DFT results

* chalcopyrite CdSiAs2 (I-42d): HSE06+D3 net magnetic moment 0.00 μB per formula unit
* Cd₂Mn₃SSe₄ (R3m): PBEsol (remark: not the ground state) net magnetic moment 14.98 μB per formula unit
* titanium tantalum nitride Ti₂TaN₃ (Immm): r2SCAN net magnetic moment 0.00 μB per formula unit
* gold gallium oxide AuGaO₂ (P6₃/mmc): r²SCANh net magnetic moment 0.00 μB per formula unit
* hafnium nickel arsenide HfNiAs (R3m): r2SCAN net magnetic moment 0.00 μB per formula unit
* cesium rubidium cadmium fluoride Cs₂RbCdF₆ (Fm-3m): r2SCAN net magnetic moment 1.0 μB per formula unit
* intermetallic MnAgGa₂ (P4/mmm): MS2 (remark: other calculations of this phase find no net moment) net magnetic moment 2.29 μB per formula unit
* tantalum beryllium boride TaBeB₂ (Pnma): r2SCAN net magnetic moment 0.00 μB per formula unit